CdBeGe<sub>2</sub>P<sub>4</sub> in I-4, no. 82 (T/K = 300) was studied in DFT (r2SCAN), where its a-axis phonon thermal conductivity κ<sub>ph</sub> equals 21 W m⁻¹ K⁻¹, its phonon thermal conductivity along b equals 21 W m⁻¹ K⁻¹ and its LTC along the c-axis equals 18 W m⁻¹ K⁻¹. Within r²SCAN+rVV10 with HSE06 band edges, Li at the Cd position (Li<sub>Cd</sub>) in Cd<sub>3</sub>HgCl<sub>8</sub> in R-3m, no. 166 (remark: further charges may be stable) is found to have a trap level E<sub>t</sub> − E<sub>v</sub> (0/-) of 1.22 eV and a trap depth E<sub>c</sub> − E<sub>t</sub> (0/-) of 2.56 eV.